Stillinger-Weber (force field) run on Cd3Zn4Se7 in R3m finished: unit cell volume (hexagonal axes) = 1039 Å³, number of atoms in the cell = 42